Computed values

| Formula | Symmetry | Functional | Result |
|---|---|---|---|
| orthorhombic Cu$_2$BiF$_8$ | #23 | r²SCAN+U | worst-axis ρ$_{0λ}$ 265 ×10⁻¹⁶ Ω m²; charge-current spin polarization P$_j$ 56 % |
| orthorhombic Pt$_3$Ni$_3$Co$_2$ | #47 | r2SCAN | worst-axis ρ$_{0λ}$ 8.83 ×10⁻¹⁶ Ω m²; charge-current spin polarization P$_j$ 40 % |
| tetragonal Pd$_9$MnCr$_2$ | #123 | r2SCAN | worst-axis ρ$_{0λ}$ 13.5 ×10⁻¹⁶ Ω m² |
| YSc2Pd9 | P4/mmm | r2SCAN | worst-axis ρ$_{0λ}$ 15.6 ×10⁻¹⁶ Ω m² |
| Sr2Pt3 | Immm | r2SCAN | worst-axis ρ$_{0λ}$ 51.4 ×10⁻¹⁶ Ω m² |
| OsSi2 | C2/m | r2SCAN | worst-axis ρ$_{0λ}$ 234 ×10⁻¹⁶ Ω m² |
| Ti2CO | I41/amd | r2SCAN | worst-axis ρ$_{0λ}$ 37.9 ×10⁻¹⁶ Ω m² |
| triclinic Ga$_4$Cu$_5$ | #2 | r2SCAN | worst-axis ρ$_{0λ}$ 12.8 ×10⁻¹⁶ Ω m² |
| monoclinic AlCu$_2$Pt$_8$ | #12 | r2SCAN | worst-axis ρ$_{0λ}$ 19.4 ×10⁻¹⁶ Ω m² |
| Y2Mg3Cu | R-3m | r2SCAN | worst-axis ρ$_{0λ}$ 18.1 ×10⁻¹⁶ Ω m² |
| tetragonal InHfAu$_2$ | #123 | r2SCAN | worst-axis ρ$_{0λ}$ 17.7 ×10⁻¹⁶ Ω m² |
| ScMg14Zr | P4/mmm | r2SCAN | worst-axis ρ$_{0λ}$ 21.5 ×10⁻¹⁶ Ω m² |